DFT results

Calculations on Ti2F3I3 (Amm2) with LDA yield a unit cell volume of 402.6 Å³ and a number of formula units Z of 2.
With r2SCAN+rVV10, we obtain for ordered Cs0.5Na0.5C4Bi2Se (C2/m) a unit cell volume (64 atoms) of 1476 Å³.
With CHGNet 0.3.0 (machine-learned potential), we obtain for MoW (Cmmm) a unit cell volume of 64.31 Å³, a number of formula units Z of 2 and a volume per atom of 16.08 Å³.
Calculations on Ag3Co2 (R-3m) with PET-OMat-S (machine-learned potential) yield a unit cell volume (hexagonal axes, Z = 3) of 227.3 Å³.
With PBE0, we obtain for HfBa6O8 (Fm-3m) a unit cell volume (Z = 4) of 1240 Å³ and a volume per atom of 20.67 Å³.
Calculations on K6MgTa2P6O24 (P3) with r2SCAN+rVV10 yield a unit cell volume of 583.8 Å³ and a number of atoms in the cell of 39.
Calculations on Pt3V2 (I4/mmm) with r2SCAN+D4 yield a unit cell volume of 141.5 Å³, a number of atoms in the cell of 10 and a volume per atom of 14.15 Å³.
Calculations on SnIn3Co2Cu2 (Pmm2) with r2SCAN yield a unit cell volume (Z = 1) of 137.0 Å³.
With r2SCAN, we obtain for In3Co2Hf3 (Cmcm) a unit cell volume (32 atoms) of 621.8 Å³.
Calculations on GaKTe2 (I-42d) with PBEsol yield a unit cell volume of 562.9 Å³ and a number of formula units Z of 4.
Calculations on AuGa3 (Amm2) with MACE-MPA-0 (machine-learned potential) yield a unit cell volume (Z = 2) of 150.8 Å³.
With r2SCAN, we obtain for Ca3K2Ge8 (P1) a unit cell volume (Z = 1) of 364.5 Å³.
With r2SCAN, we obtain for Ni2YAs3 (I4/mmm) a unit cell volume of 437.8 Å³ and a number of formula units Z of 4.
Calculations on Ti2SnBa3O9 (P4/mmm) with CHGNet 0.3.0 (machine-learned potential) yield a unit cell volume (Z = 1) of 205.1 Å³.
Calculations on FeCdSeTe (R3m) with PBEsol (remark: not the ground state) yield a unit cell volume (hexagonal axes) of 321.3 Å³, a number of atoms in the cell of 12 and a volume per atom of 26.77 Å³.
With EAM (force field), we obtain for AgNiAl2 (P2/m) (remark: doubtful: it relaxed to a cell whose proportions differ from the given one's by over 8%) a unit cell volume (4 atoms) of 61.86 Å³.
Calculations on Ca2ZnAsN (P21/m) with r2SCAN yield a unit cell volume of 195.6 Å³ and a number of formula units Z of 2.
Calculations on magnesium tantalate (MgTa2O6) (Imm2) with r2SCAN-L yield a unit cell volume (Z = 2) of 218.2 Å³.
Calculations on SnMg3Br6Cl2 (P-3m1) with r2SCAN+rVV10 yield a unit cell volume (Z = 1) of 327.5 Å³.
Calculations on NaMn2FeO4 (I-4) with r2SCAN+U yield a unit cell volume (Z = 2) of 211.5 Å³ and a volume per atom of 13.22 Å³.
With PBEsol, we obtain for AlFeO3 (R3c) (remark: not the ground state) a unit cell volume (hexagonal axes, Z = 6) of 278.6 Å³.
Calculations on Sc3LaN2O3 (Cm) with HSE06 yield a unit cell volume (Z = 2) of 254.2 Å³ and a volume per atom of 14.12 Å³.
With r2SCAN+rVV10, we obtain for yttrium sesquichloride (Y2Cl3) (C2/m) a unit cell volume (20 atoms) of 511.4 Å³.
With r2SCAN, we obtain for CuSc4S2 (Cmcm) a unit cell volume of 535.6 Å³ and a number of atoms in the cell of 28.